DFT results

1. tetragonal CaCd4Zn2 [#139]: PBEsol resistivity at 300 K 14.2 μΩ cm
2. cubic PbW2O6 [#225]: r2SCAN resistivity at 300 K 10.0 μΩ cm
3. rhombohedral Ca2Cu3Si [#166], lattice fixed to that of Ca2Ir3Si: PBEsol resistivity at 300 K 17.6 μΩ cm
4. monoclinic Hf5NbC6 [#12]: r2SCAN resistivity at 300 K 16.4 μΩ cm
5. rhombohedral Hf2NbN2 [#166]: PBEsol resistivity at 300 K 38.3 μΩ cm
6. tetragonal Nb5Pd4As4 [#87]: PBEsol resistivity at 300 K 88.0 μΩ cm
7. orthorhombic Ti3Ge4Si2 [#21]: r2SCAN resistivity at 300 K 17.9 μΩ cm
8. Pt5PbSi [P4/mmm]: PBEsol with spin–orbit coupling resistivity at 300 K 33.0 μΩ cm
9. monoclinic PdTeSe [#11]: r2SCAN resistivity at 300 K 29.1 μΩ cm
10. ScNiAl2 [Cmcm]: r2SCAN resistivity at 300 K 17.1 μΩ cm
11. hexagonal LaPt2B [#180]: r2SCAN resistivity at 300 K 49.0 μΩ cm
12. tetragonal SrRh2Sn2 [#129]: PBEsol with spin–orbit coupling resistivity at 300 K 37.0 μΩ cm